Simulation summary

Within r2SCAN+rVV10, FeCoS2 (P-4m2, No. 115) is found to have a unit cell volume (Z = 1) of 62.15 Å³. CsHgBi (Cmcm, No. 63) was studied in r2SCAN+rVV10, where its volume of the unit cell equals 541.1 Å³, its number of formula units Z equals 4 and its volume per atom equals 45.09 Å³. CdHgS2 (Cm, No. 8) was studied in DFT (LDA), where its volume of the conventional unit cell equals 393.2 Å³, its number of formula units Z equals 4 and its volume per atom equals 24.58 Å³. C36H30S6 (P-1) was studied in r2SCAN+D3(BJ), where its unit cell volume (Z = 1) equals 755.4 Å³ and its volume per atom equals 10.49 Å³. AgYPd2 (P4/mmm) was studied in TM, where its cell volume V equals 72.41 Å³, its number of formula units Z equals 1 and its volume per atom equals 18.10 Å³. Within Stillinger-Weber (force field), Hg4TeSSe2 (Pm, No. 6) is found to have a unit-cell volume (8 atoms) of 228.7 Å³. Rb3Y2(BO3)3 (Pna2_1, No. 33) was studied in DFT (r2SCAN), where its unit-cell volume equals 1020 Å³ and its number of atoms in the cell equals 68. Within DFT (r2SCAN), SmBiW2O9 (Pnma) is found to have a unit cell volume (Z = 4) of 736.8 Å³ and a volume per atom of 14.17 Å³. KGaSi (P-6m2, No. 187) was studied in DFT (r2SCAN), where its unit cell volume (3 atoms) equals 81.09 Å³. Within MACE-MPA-0+D3(BJ) (machine-learned potential), InAl3O6 (Cm, No. 8) is found to have a unit cell volume of 217.3 Å³ and a number of atoms in the cell of 20. sigma-Ta2Al was studied in DFT (r2SCAN), where its unit cell volume equals 507.6 Å³ and its number of formula units Z equals 10. Cs2MnGeCl6 (Fm-3m) was studied in r2SCAN+U+rVV10, where its unit cell volume (40 atoms) equals 1105 Å³. Within DFT (r2SCAN), Ba2ZnSi (Amm2, No. 38) is found to have a volume of the unit cell of 271.0 Å³ and a number of formula units Z of 2. Ca2Zn3S4Te (R3m, No. 160) was studied in PET-OMAD-S (machine-learned potential), where its unit cell volume (hexagonal axes) equals 737.9 Å³ and its number of formula units Z equals 3. Within r2SCAN0, cesium metaphosphate (P2_12_12_1, No. 19) is found to have a unit cell volume (Z = 4) of 369.0 Å³. MgGa2SiO6 (R3, No. 146) was studied in DFT-PBEsol, where its cell volume V (hexagonal axes) equals 277.0 Å³ and its number of formula units Z equals 3. Within DFT-PBEsol, TiMo2VSi4 (Pmm2, No. 25) is found to have a unit cell volume of 111.5 Å³ and a number of formula units Z of 1. monoclinic hafnium oxide (P2_1/c, No. 14) was studied in DFT-PBE, where its cell volume V (Z = 4) equals 141.8 Å³ and its volume per atom equals 11.81 Å³. Within revPBE, Na2ZnGe (Cmcm) is found to have a cell volume V (16 atoms) of 392.4 Å³ and a volume per atom of 24.53 Å³. Within DFT (LDA), InAlS3 (P6_3/mmc, No. 194) is found to have a unit cell volume (Z = 2) of 199.8 Å³. KPtAs (P2_13, No. 198) was studied in DFT (r2SCAN), where its cell volume V (12 atoms) equals 299.4 Å³. Within HSE06+D3, SrPb3S4 (R-3m) is found to have a volume of the conventional unit cell (hexagonal axes) of 615.8 Å³ and a number of atoms in the cell of 24. Within SevenNet-0 (machine-learned potential), NiAuSn (F-43m, No. 216) is found to have a unit cell volume (12 atoms) of 238.6 Å³. Within DFT-PBEsol, Ag2Al (Pnma, No. 62) is found to have a unit cell volume (Z = 4) of 192.9 Å³ and a volume per atom of 16.07 Å³. Within DFT (r2SCAN), Au2CdGeS4 (Amm2, No. 38) is found to have a unit-cell volume (16 atoms) of 368.7 Å³. tetragonal barium titanate was studied in PET-MAD-S 1.6+D3(BJ) (machine-learned potential), where its volume of the unit cell equals 63.84 Å³ and its number of atoms in the cell equals 5. Fe2Mo3O8 (P6_3mc, No. 186) was studied in hybrid DFT (HSE06), where its conventional cell volume equals 289.4 Å³ and its number of formula units Z equals 2. Within r2SCAN+rVV10, Ag3In2(PO4)3 (C2/c, No. 15) is found to have a unit cell volume (80 atoms) of 970.4 Å³ and a volume per atom of 12.13 Å³. osmium trioxide (Pm-3m, No. 221) was studied in DFT (LDA), where its cell volume (Z = 1) equals 50.77 Å³ and its volume per atom equals 12.69 Å³. Hf2N2O (I4/mmm, No. 139) was studied in DFT-PBEsol, where its cell volume (Z = 2) equals 170.1 Å³. Li3Al(BO3)2 (P-1) was studied in DFT (r2SCAN), where its unit cell volume (Z = 2) equals 227.8 Å³. Within PBE+U, RbMn3F12 (I4/m, No. 87) is found to have a unit-cell volume of 401.3 Å³ and a number of atoms in the cell of 32.